Computed values

HfCr6P4 (space group P-6m2) by r2SCAN meta-GGA => mean atomic volume 12 Å³/atom
alpha-CaF2, vacant F site by HSE06 hybrid DFT (remark: shallow levels aren't counted) => most positive stable charge state 1 e, most negative stable charge state -1 e
Co2PdAl3 (space group No. 164) by vdW-DF2 => electronic DOS in a window of about ±0.4 eV centered on the Fermi energy 0.487 states/eV per atom, degree of spin polarisation around EF 3.48 %, largest local spin magnetic moment μ_spin 0.666 Bohr magnetons, mixing enthalpy with respect to Pm-3m PdAl and Pm-3m CoAl 65.57 meV atom⁻¹
Sr2CrNpS6 (space group P21/c) by r2SCAN meta-GGA => average Sr Bader charge 1.57 e, average Cr Bader charge 1.44 e, average Np Bader charge 2.00 e, average S Bader charge -1.09 e